Q: What does r2SCAN with HSE06 band edges give for the Sb vacancy in double perovskite Ba2DyO6Sb (under the most favorable growth conditions for the defect)?
A: The formation energy in the +3 charge state with the Fermi level at the valence band maximum is 2.74 eV, the formation energy in the +2 charge state with the Fermi level at the valence band maximum is 4.03 eV, the formation energy in the 0 charge state with the Fermi level at the valence band maximum is 7.23 eV, the formation energy in the -1 charge state with the Fermi level at the valence band maximum is 8.88 eV and the formation energy in the -2 charge state with the Fermi level at the valence band maximum is 11.47 eV.